DFT results

DFT (r2SCAN) run on tin dioxide (SnO2) (space group P3_221, #154) finished: unit cell volume = 150.6 Å³, number of formula units Z = 3